Cr$_2$YLaC$_3$ [Cm] was studied in r2SCAN, where its elastic constant (C44) equals 39.3 GPa, its elastic constant (C55) equals 74.0 GPa, its elastic constant (C66) equals 79.8 GPa, its elastic constant (C15) equals -27.4 GPa, its elastic constant (C25) equals 13.1 GPa and its elastic constant (C35) equals 24.4 GPa.
Within r²SCAN+rVV10, C$_{18}$H$_{38}$N$_4$O$_8$ [P-1] is found to have an energy of formation of -0.44 eV/atom.
The (100) surface of Ru$_2$Cr [C2/m] (d$_{slab}$ = 4.6 Å) was studied in r²SCAN+rVV10, where its work function equals 4.42 eV.
Within r2SCAN, Mg2Pd6H [Fm-3m] is found to have an interband ε2 (3 eV) of 11 and an interband ε2 (5 eV) of 3.8.
WSe2 on BiOI was studied in r²SCAN+rVV10 with HSE06 band edges, where its electron barrier from the lower sheet into the upper equals 1.268 eV.
Within HSE06, Li$_2$MoO$_4$ (dilithium molybdate) [Fd-3m] is found to have a calculated band gap of 5.62 eV.
Within r²SCAN+U shifted to the HSE06 gap, Ti$_3$Nd$_3$O$_8$Se$_2$ [P2$_1$/m] (remark: 4f levels left out) is found to have a calculated onset above band gap of 0.12 eV, an onset of direct absorption at 10 per μm of 3.85 eV, a direct absorption at 589 nm of 5.7 per μm and an efficiency of an ideal solar cell 0.5 μm thick by direct absorption of 24.1 %.
The (111) surface of FeMn$_2$Ge [F-43m] was studied in r2SCAN, where its surface energy equals 1.70 J/m2.